| Formula | Symmetry | Method | Result |
|---|---|---|---|
| Zr2AlN | P63/mmc, #194 | r²SCAN | resistivity at 300 K of a square wire 8 nm wide in r2SCAN, with any correction for spin-orbit coupling 37.7 μΩ cm; Drude lifetime of the electrons at 300 K in r2SCAN, with any correction for spin-orbit coupling 11.9 fs; phonon-limited resistivity at 77 K by Ziman's formula 2.69 μΩ cm; plasma energy in r2SCAN, with any correction for spin-orbit coupling 4.08 eV; rise of the phonon-limited resistivity with temperature at 300 K in r2SCAN, with any correction for spin-orbit coupling 0.401 % per K; ratio of the highest to the lowest resistivity by direction in r2SCAN, with any correction for spin-orbit coupling 1.34 |
| α-V3S | - | r²SCAN | resistivity at 300 K of a square wire 8 nm wide in r2SCAN, with any correction for spin-orbit coupling 140.1 μΩ cm; Drude lifetime of the electrons at 300 K in r2SCAN, with any correction for spin-orbit coupling 6.9 fs; phonon-limited resistivity at 77 K by Ziman's formula in r2SCAN, with any correction for spin-orbit coupling 19.51 μΩ cm; plasma energy in r2SCAN, with any correction for spin-orbit coupling 1.95 eV; rise of the phonon-limited resistivity with temperature at 300 K in r2SCAN, with any correction for spin-orbit coupling 0.392 % per K; ratio of the highest to the lowest resistivity by direction 1.91 |